At the HSE06 level, In on La's site in amorphous La2O3 (mean over sites) (remark: this method failed its lab check; a learned potential made the glass) shows a (0/−2) charge transition level above the VBM of 3.24 eV and a (0/−2) charge transition level below the CBM of 1.49 eV.
At the AM05 level, TiNbGaC [P-6m2, No. 187] shows a formation energy of -0.75 eV per atom.
According to r²SCAN+rVV10, TaS3 (tantalum trisulphide) [C2/m, No. 12] has a 1D u_rms(Ta) at 298 K of 0.076 angstrom and a 1D u_rms(S) at 298 K of 0.089 angstrom.
According to r²SCAN with HSE06 band edges, Ti replacing La in LaHPo [P-6m2, No. 187] has a number of unpaired electrons (q = +1) of 0.00, a number of unpaired electrons (q = 0) of 1 and a number of unpaired electrons (q = -1) of 2.
At the r²SCAN level, LaTaN2 [R-3m, No. 166] shows a calculated energy band gap of 0.00 eV.
According to r²SCAN, CaAgIn6 [P4/mmm, No. 123] has an average Bader volume of Ca of 18.1 Å³, an average Bader volume of Ag of 22.4 Å³ and an average Bader volume of In of 28.7 Å³.
According to r²SCAN+rVV10, GaSbTe2 [R-3m, No. 166] has a CIELAB lightness L* of 88, a CIELAB a* of 3, a CIELAB b* (+ yellow, − blue) of -5 and a CIELAB chroma C* of 6.
At the r²SCAN+rVV10 level, C17H17ClIN3O [Cc] shows a ΔE_hull of 277 meV per atom, an atomisation energy per atom of 4.82 eV per atom, a density of 1.65 g/cm³ and a formation energy with SOC of -0.053 eV per atom.
According to r²SCAN+rVV10, CsRb5Br6 [C2/m, No. 12] has an elastic modulus c46 of 6.9 GPa.
At the r²SCAN level, ErCuSi [P63/mmc, No. 194] shows a bandwidth of hyperbolic dispersion of 0.18 eV and a mean imaginary part of the interband dielectric function from 800 to 2500 nm of 31.
At the HSE06 level, C on Si's site next to interstitial O in diamond cubic Si [Fd-3m] (remark: shallow levels aren't counted) shows an only stable charge state of 0 e.
According to r²SCAN, Y5Sb3F [P63/mcm, No. 193] has a ΔE_hull of 100 meV per atom, an atomisation energy per atom of 4.77 eV per atom, a density of 6.31 g/cm³ and a formation energy with SOC of -1.530 eV per atom.
According to r²SCAN+D3, GaMo4S8 [F-43m] has a formation energy of -0.94 eV per atom.
At the r²SCAN level, Zr4Mn2Ge5 [Ibam] shows a calculated energy band gap of 0.00 eV.
According to r²SCAN+U, PbCuCo2F8 [Cmmm, No. 65] has a V/N of 13.7 Å³/atom.
At the r²SCAN level, Pd5Ag4 [I4/mmm, No. 139] shows a near-Fermi-level density of states (DOS, window half-width ≈ 0.2 eV) of 0.488 states/eV per atom.